Crystal  Space group  System  Method  Remark  Equilibrium charge state over the whole gap [e]
C  Fd-3m  B on C's site next to P on C's site  HSE  shallow levels aren't counted  0